{"formula": "LaPdPtGa", "sg": "P-3m1", "xc": "r²SCAN", "ε2 at 3 eV excluding the intraband (Drude) term": 10, "ε2 at 5 eV excluding the intraband (Drude) term": 7.6}
{"formula": "orthorhombic Hf2Zn3Ga3", "sg": "Pmmm", "xc": "r²SCAN", "ε2 at 0.5 eV excluding the intraband (Drude) term": 12, "ε2 at 0.75 eV excluding the intraband (Drude) term": 12, "ε2 at 1 eV excluding the intraband (Drude) term": 11, "ε2 at 1.25 eV excluding the intraband (Drude) term": 11, "ε2 at 1.5 eV excluding the intraband (Drude) term": 14, "ε2 at 2 eV excluding the intraband (Drude) term": 23}